First-principles data

Calculations on Nd₄HfTi₃O₁₄ (space group R3̄m, No. 166) with r2SCAN yield a unit-cell volume (hexagonal axes) of 846.8 Å³ and a number of formula units Z of 3.
Calculations on BiSb₃P₄S₄ (space group P1, No. 1) with rVV10 yield a unit-cell volume of 326.6 Å³, a number of formula units Z of 1 and a volume per atom of 27.21 Å³.
With vdW-DF3-opt2, we obtain for NdAlGe (space group I4₁md, No. 109) a unit-cell volume of 263.9 Å³ and a number of formula units Z of 4.
With r2SCAN, we obtain for Al₂BP₂As (space group I4̄m2, No. 119) a unit-cell volume (Z = 2) of 216.9 Å³.
With PBE, we obtain for Hf₂ZrSnSe₈ (space group I4̄2m, No. 121) a unit-cell volume of 588.8 Å³, a number of formula units Z of 2 and a volume per atom of 24.53 Å³.
Calculations on Ti₄AuAsN₂ (space group P6̄m2, No. 187) with r2SCAN yield a unit-cell volume (8 atoms) of 104.7 Å³.
With TM, we obtain for BeSiSb₂ (space group Amm2, No. 38) a unit-cell volume of 767.3 Å³, a number of formula units Z of 8 and a volume per atom of 23.98 Å³.
With r2SCAN, we obtain for KLaTiOF₆ (space group P2₁, No. 4) a unit-cell volume (Z = 2) of 297.0 Å³.